Computed values

## Ti-Mn-Pt compound TiMnPt in P4/nmm, double counting: fixed, kelvin: 600
PBEsol+DMFT at 600 K with a fixed double counting results
magnetic-ion PDOS normalized to the total DOS at the poorer DMFT gap edge (0 when the gap is absent or determined by a wide band): 0.0 %

## Sc₂Ti₂O₇ (scandium titanium oxide) in C2/m
DFT (r2SCAN) results
density ρ: 3.66 g/cm³
cohesive energy: 6.93 eV/atom